Crystal	Symmetry	System	lab value	Method	Result
gamma-titanium aluminide	-	under 15 GPa pressure	TiAl (phase not stated) at ambient pressure: band gap = 0 eV (metallic, no gap)	DFT-PBEsol	computed energy gap 0.00 eV
ScZrN$_{2}$	R$\bar{3}$m, No. 166	-	-	DFT-r2SCAN	density 5.82 g/cm^3; E$_{coh}$ per atom 6.92 eV per atom; DOS at the Fermi level 0.24 per eV per atom
AgMgCl$_{3}$	R$\bar{3}$, No. 148	-	-	DFT-HSE06	computed energy gap 4.66 eV
Mg$_{2}$HfPd$_{2}$	I4/mmm, No. 139	-	-	DFT-r2SCAN	net magnetization 0.00 Bohr magnetons per atom
Ba2CdWO6	R-3	-	-	DFT-HSE06	computed min. direct gap 4.85 eV; computed band gap with SOC 4.59 eV; density 7.60 g/cm^3; E$_{hull}$ (compound itself excluded from the hull) -29 meV/atom
(PCl$_{3}$)(P$_{4}$O$_{9}$)	R3m, No. 160	-	-	r2SCAN+D4	net magnetization 0.00 Bohr magnetons per atom
tribarium tungstate (Ba$_{3}$WO$_{6}$)	Fm$\bar{3}$m, No. 225	-	-	DFT-r2SCAN	density 6.62 g/cm^3; E$_{hull}$ (compound itself excluded from the hull) 106 meV/atom; E$_{coh}$ per atom 5.95 eV per atom
zirconium trihydride (ZrH$_{3}$)	Pm$\bar{3}$n, No. 223	-	-	DFT-r2SCAN	net magnetization 0.00 Bohr magnetons per atom
Ga2GeS5	Imm2	temperature: 300	-	Boltzmann equation in PET-MAD, on a structure that the potential relaxed and DFT didn't	average lattice thermal conductivity at 300 K from the Boltzmann transport equation with a machine-learned potential 11.09 W/(m K); BTE-calculated κ$_{latt}$ in the direction of easiest heat flow at 300 K (ML interatomic potential) 22.25 W/(m K); MLIP-BTE phonon thermal conductivity at 300 K, minimised over all directions 4.72 W/(m K); highest-to-lowest directional ratio of lattice thermal conductivity κ$_{l}$ at 300 K obtained by solving the BTE with a machine learning potential (MLP) 4.71; Tr(κ$_{L}$)/3 of the isotope-pure crystal at 300 K from the phonon Boltzmann equation with an ML interatomic potential 11.49 W/(m K); average phonon broadening relative to mode frequency at 300 K from the BTE with a machine-learning force field 0.9 %
Si(O)–Si dimer terminated by H$_{3}$C (left) and Cl (right) at a strain of +1%	-	-	-	DFT-PBE	combined strain and steric hindrance energy 0.99 eV per dimer; ionization energy E$_{I}$ 4.82 eV
Li$_{2}$SrGeS$_{4}$	I$\bar{4}$2m, No. 121	(001) in-plane biaxial strain of +1.6%	-	DFT (LDA)	lowest zone-center optical phonon frequency (negative if imaginary) 103.4 cm⁻¹; direction-averaged optical dielectric constant 5.298; isotropically averaged refractive index n(λ → ∞) 2.302
Cd$_{2}$C	Fm$\bar{3}$m, No. 225	-	-	PET-MAD-S 1.6 (machine-learned potential)	mean atomic volume 16.5 Å³ per atom